{"compound": "Sc4SrBa2O9", "space_group": "R-3m", "method": "SevenNet-0 (machine-learned potential)", "unit cell volume (hexagonal axes, Z = 3) [Å³]": 700.4}
{"compound": "La3Sb2S", "space_group": "Fddd", "method": "r2SCAN+rVV10", "cell volume (96 atoms) [Å³]": 3026}
{"compound": "Sn3Pu", "space_group": "Pm-3m", "method": "HSE06", "remark": "not the ground state", "unit cell volume (Z = 1) [Å³]": 101.3}
{"compound": "GaAlSr6O2", "space_group": "Fm-3m", "method": "MACE-MPA-0 (machine-learned potential)", "volume of the unit cell [Å³]": 1095, "number of atoms in the cell": 40}
{"compound": "SnHfSe4", "space_group": "Cmmm", "method": "PBE", "conventional cell volume (12 atoms) [Å³]": 330.2}
{"compound": "YRu2As2", "space_group": "I4/mmm", "method": "PBEsol", "cell volume V (10 atoms) [Å³]": 171.2}
{"compound": "PtMgSrGe2", "space_group": "I-4m2", "method": "HSE06", "volume of the conventional unit cell (10 atoms) [Å³]": 204.5}
{"compound": "Sn3GaCuMgAs6", "space_group": "P2_1", "method": "r2SCAN", "volume of the conventional unit cell [Å³]": 622.1, "number of atoms in the cell": 24}